Simulation summary

At the DFT (r2SCAN) level, Ta5GaSn2 (space group I4/mcm) shows a cell volume (Z = 4) of 579.2 Å³.

At the DFT (r2SCAN) level, SrSiF6 (space group R-3) shows a cell volume (hexagonal axes, 24 atoms) of 278.6 Å³.

At the rev-vdW-DF2 level, Ti2Mo (space group Cmcm) shows a cell volume (Z = 4) of 194.6 Å³.

According to EAM (force field), CoPtPdNi (space group P4mm) has a cell volume of 51.60 Å³ and a number of atoms in the cell of 4.

According to DFT (r2SCAN), InSnSb (space group P3m1) has a cell volume of 87.81 Å³ and a number of formula units Z of 1.

At the DFT (r2SCAN) level, SrCuSb2O5 (space group P-3) shows a cell volume (Z = 6) of 833.8 Å³.

According to DFT (r2SCAN), CoRh2Pt2 (space group P4/mmm) has a cell volume (10 atoms) of 139.4 Å³.

According to BEEF-vdW, Ga5N2Sb3 (space group R3m) has a cell volume (hexagonal axes, 30 atoms) of 685.3 Å³ and a volume per atom of 22.84 Å³.

According to SCAN, rhombohedral LaAlO3 (space group R-3c) has a cell volume (hexagonal axes) of 325.2 Å³ and a number of atoms in the cell of 30.

According to DFT (r2SCAN), L10 FePd has a cell volume (2 atoms) of 27.38 Å³.

At the DFT (PBEsol) level, Li4Mg2Cd2Bi3Sb (space group Fmm2) shows a cell volume (48 atoms) of 1221 Å³.

At the hybrid DFT (HSE06) level, InTaO4 (space group Pnc2) shows a cell volume of 145.2 Å³ and a number of formula units Z of 2.